| Compound | Space group | System | lab value | Theory | Remark | Result |
|---|---|---|---|---|---|---|
| Bi2 Mg1 O8 Pb1 | P-1, No. 2 | - | - | r2SCAN | - | shear modulus G 65 GPa; Young modulus 168 GPa |
| Cs1 Lu1 O8 Se2 | P-3, No. 147 | - | - | r2SCAN | - | electron effective mass in the ab plane 0.58 m0; electron effective mass along [001] 0.73 m0 |
| KNa2AsI6 | R3 | Ge substituting for As, 1 in 4 | - | r2SCAN+D3(BJ) | - | total spin moment m<sub>s</sub> of the cell 1 Bohr magnetons; maximum spin magnetic moment on a single atom 0.171 Bohr magnetons |
| O6 P2 Sr1 | P2<sub>1</sub>/c, No. 14 | - | O6 P2 Sr1 (amorphous): optical gap = 6.8 eV (metaphosphate glass, thin sample, edge at 180 nm, VUV transmission edge) | HSE06 | - | theoretical energy band gap 7.48 eV |
| Ag1 Ce2 K1 Se4 | Cmcm, No. 63 | - | - | r2SCAN+rVV10 | - | potassium electric field gradient (V<sub>zz</sub>) 0.56 ×10²¹ V/m²; η<sub>Q</sub>(K) 0.89; K quadrupolar coupling magnitude 0.820 MHz; highest pure quadrupole resonance frequency of potassium 0.461 MHz; silver electric field gradient (V<sub>zz</sub>) 3.31 ×10²¹ V/m²; η<sub>Q</sub>(Ag) 0.91 |
| Cs3LiTi7O16 | P1 | Li vacancy | - | r2SCAN with HSE06 band edges | further charges may be stable | unpaired-spin count for q = +3 0.00; unpaired-spin count for q = 0 1; unpaired-spin count for q = -1 0.00 |
| YZnAl | P63/mmc | -3.6% biaxial strain in the (0001) plane, other dimensions held | - | r2SCAN | - | theoretical energy band gap 0.00 eV |
| Ir1 Ta14 W1 | Cmmm, No. 65 | - | - | r2SCAN | - | elastic stiffness constant C<sub>11</sub> 326 GPa; elastic stiffness constant C<sub>12</sub> 168 GPa; elastic stiffness constant C<sub>13</sub> 164 GPa; elastic stiffness constant C<sub>22</sub> 320 GPa; elastic stiffness constant C<sub>23</sub> 168 GPa; elastic stiffness constant C<sub>33</sub> 327 GPa |
| Mg1 Pb4 Se2 Te3 | R3m, No. 160 | - | - | HSE06 | - | theoretical energy band gap 0.92 eV |
| Fe6 Mn2 Pd1 Pt1 | P4mm, No. 99 | - | - | HSE06 | - | DOS within ~0.2 eV of E<sub>F</sub> 0.416 states/eV per atom; near-E<sub>F</sub> spin polarization -46.29 %; maximum spin magnetic moment on a single atom 3.966 Bohr magnetons |
| Nb5WV4 | P4/mmm | - | - | PET-OMat-S (machine-learned potential) | - | enthalpy of formation 0.05 eV atom⁻¹ |
| Au5 Pt1 | Cmmm, No. 65 | - | - | PBEsol | - | DOS within ~0.2 eV of E<sub>F</sub> 0.324 states/eV per atom |
| As1 At1 Au1 | P-1, No. 2 | - | - | r2SCAN+rVV10 | - | arsenic electric field gradient (V<sub>zz</sub>) -9.34 ×10²¹ V/m²; η<sub>Q</sub>(As) 0.56; As quadrupolar coupling magnitude 70.2 MHz; highest pure quadrupole resonance frequency of arsenic 36.9 MHz; astatine electric field gradient (V<sub>zz</sub>) -104 ×10²¹ V/m²; η<sub>Q</sub>(At) 0.32 |
| Nb2 Ni1 Ru1 Sn2 | I-42d, No. 122 | B replacing Sn | - | DD-RSH-CAM | - | acceptor ionization energy (0/−) 0.00 eV; (0/−) defect level below the bottom of the conduction band 0.29 eV |
| Ga5 Sn1 Ti4 | P4/m, No. 83 | - | - | r2SCAN | - | imaginary part of the interband dielectric function at 3 eV 15; imaginary part of the interband dielectric function at 5 eV 19 |
| Ag2CdSiS3Te | Cm | +2.4% biaxial strain in the (001) plane | - | PET-MAD-S 1.6 (machine-learned potential) | - | strain energy per atom 4.310 meV per atom; average in-plane stress (tensile positive) 1.177 GPa |